Calculated properties

Zr2N (P-3m1) by r²SCAN -> ρλ figure of merit along the worst transport axis 16.6 ×10⁻¹⁶ Ω m², current spin polarisation P -2 %
orthorhombic La2Ni2Ga (Cmmm) by r²SCAN -> ρλ figure of merit along the worst transport axis 29.1 ×10⁻¹⁶ Ω m²
Sc6RuTe2 (P-62m) by r²SCAN -> ρλ figure of merit along the worst transport axis 34.6 ×10⁻¹⁶ Ω m²
LaZn2Ga2 (P4/nmm) by r²SCAN -> ρλ figure of merit along the worst transport axis 21.3 ×10⁻¹⁶ Ω m²
hexagonal Hf4InC3 (P63/mmc) by r²SCAN -> ρλ figure of merit along the worst transport axis 85.4 ×10⁻¹⁶ Ω m²
hexagonal LaNi6Si4 (P-6m2) by r²SCAN -> ρλ figure of merit along the worst transport axis 20.7 ×10⁻¹⁶ Ω m²
orthorhombic ordered TiGe0.5Si1.5 (Pmmn) by r²SCAN -> ρλ figure of merit along the worst transport axis 53.1 ×10⁻¹⁶ Ω m²
IrZnIn4 (I4/mcm) by r²SCAN -> ρλ figure of merit along the worst transport axis 19.0 ×10⁻¹⁶ Ω m²
ZrNbSi (Pnma) by r²SCAN -> ρλ figure of merit along the worst transport axis 27.5 ×10⁻¹⁶ Ω m²
hexagonal LaRh3Pt2 (P6/mmm) by r²SCAN -> ρλ figure of merit along the worst transport axis 12.1 ×10⁻¹⁶ Ω m²
orthorhombic HfNiZn2 (Cmcm) by r²SCAN -> ρλ figure of merit along the worst transport axis 13.3 ×10⁻¹⁶ Ω m²
trigonal Ra3EuTa2O9 (P-3m1) by r²SCAN -> ρλ figure of merit along the worst transport axis 347 ×10⁻¹⁶ Ω m², current spin polarisation P 100 %
orthorhombic PtIrO4 (Cmmm) by r²SCAN -> ρλ figure of merit along the worst transport axis 64.6 ×10⁻¹⁶ Ω m²
tetragonal La2Pd4Al3Si (P-4m2) by r²SCAN -> ρλ figure of merit along the worst transport axis 30.5 ×10⁻¹⁶ Ω m²
TaFe2Al5 (I4/mmm) by r²SCAN -> ρλ figure of merit along the worst transport axis 41.5 ×10⁻¹⁶ Ω m²
MnPtAl (P63/mmc) by r²SCAN -> ρλ figure of merit along the worst transport axis 11.6 ×10⁻¹⁶ Ω m², current spin polarisation P 35 %
orthorhombic Y3MgZn (Cmcm) by r²SCAN -> ρλ figure of merit along the worst transport axis 36.6 ×10⁻¹⁶ Ω m²
orthorhombic VMnGa5 (Cmmm) by r²SCAN -> ρλ figure of merit along the worst transport axis 39.4 ×10⁻¹⁶ Ω m², current spin polarisation P 21 %
monoclinic CuV2Te4 (Pm) by r²SCAN -> ρλ figure of merit along the worst transport axis 63.6 ×10⁻¹⁶ Ω m², current spin polarisation P -40 %
Zr3Fe8Cu (R3m) by r²SCAN -> ρλ figure of merit along the worst transport axis 22.6 ×10⁻¹⁶ Ω m², current spin polarisation P 33 %
tetragonal Zr5Zn2Bi (I4/mcm) by r²SCAN -> ρλ figure of merit along the worst transport axis 32.3 ×10⁻¹⁶ Ω m², current spin polarisation P 23 %
monoclinic Pd6SnB2 (C2/m) by r²SCAN -> ρλ figure of merit along the worst transport axis 15.7 ×10⁻¹⁶ Ω m²
tetragonal LaCo2GeP (I4mm) by r²SCAN -> ρλ figure of merit along the worst transport axis 17.8 ×10⁻¹⁶ Ω m², current spin polarisation P 33 %
trigonal Ir2Al2Si (P-3m1) by r²SCAN -> ρλ figure of merit along the worst transport axis 19.4 ×10⁻¹⁶ Ω m²